Simulation summary

Compound	Symmetry	System	Functional	Result
Cd4SnSe5	I4/mmm, no. 139	+2% uniaxial strain along [110], other dimensions held	PET-MAD-S 1.6 (machine-learned potential)	E_strain 2.822 meV/atom; axial stress under uniaxial loading (tensile positive) 1.868 GPa
Pd2Cl5F3	Cm, no. 8	-2.4% biaxial strain in the (001) plane	WC	E_strain 4.887 meV/atom; avg. in-plane stress (+ = tension) -1.794 GPa
GaAl2P3	P3m1, no. 156	+3% uniaxial strain along [0001]	GFN1-xTB (tight binding)	E_strain 6.902 meV/atom; axial stress under uniaxial loading (tensile positive) 3.432 GPa
PdRuF6	R-3, no. 148	-0.5% biaxial strain in the (0001) plane	PBEsol	E_strain 0.069 meV/atom; avg. in-plane stress (+ = tension) -0.217 GPa
scheelite-type strontium tungstate	-	+4.5% shear strain between [001] and [100]	PET-OMat-S (machine-learned potential)	E_strain 2.530 meV/atom; shear stress σ_s 1.149 GPa
α-magnesium pyrovanadate	P2_1/c, no. 14	-2% uniaxial strain along [010]	PBEsol	E_strain 1.983 meV/atom; axial stress under uniaxial loading (tensile positive) -2.696 GPa
CuBC4N4 (copper(I) tetracyanoborate)	P-43m, no. 215	+2.4% biaxial strain in the (111) plane, other dimensions held	N12	E_strain 6.161 meV/atom; avg. in-plane stress (+ = tension) 2.846 GPa
Mg2Zn2STe3	Pmm2, no. 25	+3% uniaxial strain along [100], other dimensions held	PBEsol+U	E_strain 5.138 meV/atom; axial stress under uniaxial loading (tensile positive) 2.047 GPa
Hf2MnCo3	R-3m	-1.5% biaxial strain in the (0001) plane, other dimensions held	PET-OMat-S (machine-learned potential)	E_strain 7.781 meV/atom; avg. in-plane stress (+ = tension) -6.333 GPa
BaSr2Tl3S3Cl3	Cm, no. 8	+2% biaxial strain in the (001) plane, other dimensions held	PBEsol	E_strain 4.353 meV/atom; avg. in-plane stress (+ = tension) 1.081 GPa
Zr3SeS5	R3, no. 146	-1% biaxial strain in the (0001) plane	LDA	E_strain 2.321 meV/atom; avg. in-plane stress (+ = tension) -1.763 GPa
Sn2PtS3Se3	P3m1, no. 156	-1.2% uniaxial strain along [0001]	r2SCAN+rVV10	E_strain 0.267 meV/atom; axial stress under uniaxial loading (tensile positive) -0.312 GPa